Computed values

r2SCAN+rVV10 gives C₁₈H₉Cl₃FeI₂ in P1̄ a band centre from the valence band top (filled shells, I 5p) of -2.79 eV, an electrons per atom (filled shells, Cl 3p) of 5.0 and a band centre from the valence band top (filled shells, Cl 3p) of -4.52 eV.

r2SCAN+rVV10 predicts that Np₂NaK₃S₆ in C2/m has a band centre from the valence band top (filled shells, S 3p) of -1.81 eV.